Calculated properties

monoclinic Cr₃MnSe₄ in P2/m by WC (remark: not the ground state) -> total spin moment 14.15 μB/formula unit
trigonal MgZn₄O₅ in P3m1 by DFT (r2SCAN) -> total spin moment 0.00 μB/formula unit
tetragonal CoSb₂O₆ in P4₂/mnm by r2SCAN+D3 (remark: in its own antiferromagnetic order) -> total spin moment 0.00 μB/formula unit
orthorhombic BaSbO₂Cl in Cmcm by DFT (r2SCAN) -> total spin moment 0.00 μB/formula unit
ZnCo(SeO3)2 in C2 by r2SCAN+U -> total spin moment 0.00 μB/formula unit
triclinic Sr₄Mn₂Mo₂O₁₁ in P1 by r2SCAN+U -> total spin moment 0.00 μB/formula unit
monoclinic Zr₂FeSe₂S₂ in Cm by DFT (PBEsol) (remark: another spin order may be lower) -> total spin moment 2.00 μB/formula unit
orthorhombic Sr₂BeTiO₅ in Imma by DFT (r2SCAN) -> total spin moment 0.00 μB/formula unit
monoclinic CuNiO₂ in C2/m by SCAN+rVV10 (remark: other calculations of this phase find no net moment) -> total spin moment 1.0 μB/formula unit
tetragonal Ti₂MnPd₂CoAl₂ in P-4m2 by hybrid DFT (HSE06) (remark: doubtful; another spin order may be lower) -> total spin moment 1.93 μB/formula unit
triclinic Pb₇Fe₇F₃₄ in P-1 by r2SCAN+U (remark: the magnetic order is undecided) -> total spin moment 6.00 μB/formula unit
tetragonal CoNi₃ in P4/nmm by DFT (r2SCAN) -> total spin moment 3.99 μB/formula unit
tetragonal Ni₅SbSe₂ in I4/mmm by DFT (r2SCAN) -> total spin moment 0.00 μB/formula unit
Sn2(BO3)I in P321 by r2SCAN+rVV10 -> total spin moment 0.00 μB/formula unit
hexagonal SrTaAsO₆ in P-6c2 by DFT (r2SCAN) -> total spin moment 0.00 μB/formula unit
trigonal V₄ZrS₁₀ in P-3m1 by TASK (remark: another spin order may be lower) -> total spin moment 4.00 μB/formula unit